Formula, Symmetry, Theory, Average 700–1350 nm optical absorption per particle volume for a small spherical nanoparticle in water [μm² per μm³], Average 400–700 nm optical absorption per particle volume for a small spherical nanoparticle in water [μm² per μm³]
Hf2S, P63/mmc, r2SCAN meta-GGA, 5.8, 17.7